Computed values

Ba₂LuPO₆ (space group Fm3̄m, #225) by HSE06+BSE → n at 589 nm including e–h interaction 2.110